DFT results

Within r2SCAN, CaPdTeO<sub>6</sub> (space group P-31c) (at 300 K) is found to have a κ<sub>lat</sub> (a axis) of 17 W/(m K), a b-direction phonon thermal conductivity k<sub>ph</sub> of 17 W/(m K) and a κ<sub>L</sub> along c of 5.1 W/(m K).